Simulation summary

According to r2SCAN+rVV10, CsRb2LiO2 [Pnnm, no. 58] has a volume of 23.3 Å³ per atom.

According to r2SCAN, La2Pt3Hg3 [Amm2, no. 38] (-2.4% biaxial strain in the (001) plane) has a volume of 22.9 Å³ per atom.

At the r2SCAN level, LaPdPtIn [R3m, no. 160] shows a volume of 22.3 Å³ per atom.

At the HSE06+D3 level, Be2SbI [I-42d] shows a volume of 22.4 Å³ per atom.

According to r2SCAN, Zr5Rh2Al4 [Pbam, no. 55] has a volume of 18.8 Å³ per atom.

According to PBEsol, Sc4Ga3N7 [R-3m, no. 166] has a volume of 10.4 Å³ per atom.

According to vdW-DF-cx, Y3In2Te6 [R-3m, no. 166] has a volume of 32.6 Å³ per atom.

At the r2SCAN level, Y6MgZn5 [Immm] shows a volume of 23.3 Å³ per atom.